Computed values

DFT-PBEsol run on BaBi₂S₅Sr in Cm, No. 8 finished: cell volume (Z = 2) = 514.9 Å³, volume per atom = 28.60 Å³
DFT-r2SCAN run on KOCN in Pnma finished: cell volume (16 atoms) = 313.9 Å³
DFT-r2SCAN run on Nb₅W₄ in I4/mmm, No. 139 finished: cell volume = 305.1 Å³, number of formula units Z = 2
r²SCAN+rVV10 run on Mn₂N₉Ni₂Th₅ in I4/mmm, No. 139 finished: cell volume = 497.5 Å³, number of formula units Z = 2
MACE-MPA-0 (machine-learned potential) run on δ′-LiAl3 in Pm-3m finished: cell volume = 65.47 Å³, number of atoms in the cell = 4, volume per atom = 16.37 Å³
DFT-r2SCAN run on Pt finished: cell volume (4 atoms) = 61.16 Å³
DFT-r2SCAN run on AsNaO₅Tc in C2/c, No. 15 finished: cell volume = 392.3 Å³, number of formula units Z = 4
r²SCAN+U run on AgCl₄LiMn in Imma, No. 74 finished: cell volume = 626.6 Å³, number of atoms in the cell = 28, volume per atom = 22.38 Å³
PET-MAD-S 1.6 (machine-learned potential) run on Ga2AlSb3 in P3m1 finished: cell volume = 174.7 Å³, number of formula units Z = 1
MACE-MPA-0 (machine-learned potential) run on BeHg₃STe₃ in R3m, No. 160 finished: cell volume (hexagonal axes) = 740.2 Å³, number of atoms in the cell = 24
DFT-HSE06 run on AlF₂H₄Lu in I4/mmm, No. 139 finished: cell volume (16 atoms) = 223.3 Å³, volume per atom = 13.96 Å³
DFT-PBE run on BiGaGeTe₄ in P2, No. 3 finished: cell volume = 476.2 Å³, number of atoms in the cell = 14, volume per atom = 34.01 Å³
PET-OMAD-S (machine-learned potential) run on Mg3ZnO4 in R-3m finished: cell volume (hexagonal axes) = 227.1 Å³, number of atoms in the cell = 24
DFT-PBEsol run on C₂CuK in P4/mmm, No. 123 finished: cell volume (Z = 1) = 87.88 Å³, volume per atom = 21.97 Å³
PET-OMAD-S (machine-learned potential) run on Cu₂InTa₂ in I4/mmm, No. 139 finished: cell volume (Z = 2) = 163.0 Å³
DFT-r2SCAN run on O₄VYb in I4₁/amd, No. 141 finished: cell volume = 304.8 Å³, number of atoms in the cell = 24
MACE-MPA-0 (machine-learned potential) run on Ru2PtNi in Cm finished: cell volume = 110.0 Å³, number of formula units Z = 2
DFT-r2SCAN run on In3Ga2As5 in R3m finished: cell volume (hexagonal axes) = 786.1 Å³, number of formula units Z = 3, volume per atom = 26.20 Å³
MACE-MPA-0 (machine-learned potential) run on ordered NbMoGe₁.₅Si₂.₅ in Amm2, No. 38 finished: cell volume = 351.8 Å³, number of atoms in the cell = 24
DFT-r2SCAN run on AlNiPd₂ in Fmmm, No. 69 finished: cell volume (32 atoms) = 426.6 Å³
DFT-HSE06 run on CSc₂TiZn in P4/mmm, No. 123 finished: cell volume = 83.63 Å³, number of atoms in the cell = 5, volume per atom = 16.73 Å³
DFT-PBEsol run on CoSi₂Ti₂ in P4/mbm, No. 127 finished: cell volume (10 atoms) = 134.3 Å³
DFT-PBEsol run on C₃Ga₅N in P6₃mc, No. 186 finished: cell volume (18 atoms) = 218.1 Å³, volume per atom = 12.12 Å³
HSE06+D3 run on H₃In₂O₆Tl in Pmn2₁, No. 31 finished: cell volume (24 atoms) = 243.8 Å³